MgZrCuAg (space group F4̄3m, no. 216)
functional: optB86b-vdW
energy of formation: -0.15 eV per atom

PdAl₄Si (space group R3̄m, no. 166)
functional: HSE06
remark: doubtful: it includes the strain energy of another functional's geometry
energy of formation: -0.35 eV per atom

UP₂O₈Cl (space group C2/m, no. 12)
functional: r2SCAN
energy of formation: -2.35 eV per atom

Ag₂CoBr₄ (space group I4̄2m, no. 121)
functional: SevenNet-0 (machine-learned potential)
energy of formation: -0.44 eV per atom

Y₂Pd₃Si₂ (space group C2/m, no. 12)
functional: r2SCAN
energy of formation: -0.95 eV per atom

ZnCr2O(PO4)2 (space group Pnma)
functional: r²SCAN+U
energy of formation: -2.34 eV per atom

HfSiP₂ (space group Pm, no. 6)
functional: PET-OMAD-S (machine-learned potential)
energy of formation: -0.79 eV per atom

PdTiSe₄ (space group P2/m, no. 10)
functional: r²SCAN+rVV10
energy of formation: -0.75 eV per atom